Task: estimate the PET-MAD-S 1.6 (machine-learned potential) result for tetragonal AgPdAu6 (space group No. 139) (remark: without LO-TO splitting).
Answer: highest Γ-point phonon frequency 154 cm^-1

Task: estimate the PET-OMat-S (machine-learned potential) result for trigonal NiAuIn2 (space group No. 164) (remark: without LO-TO splitting).
Answer: highest Γ-point phonon frequency 197 cm^-1

Q: What does r²SCAN give for Y2Zr2N3 (space group C2/m) (remark: without LO-TO splitting)?
A: The highest Γ-point phonon frequency is 526 cm^-1.

Task: estimate the GGA-PBEsol result for rhombohedral NiPtF6 (space group No. 148) (+1.5% biaxial strain in the (10-10) plane) (remark: without LO-TO splitting).
Answer: highest Γ-point phonon frequency 552 cm^-1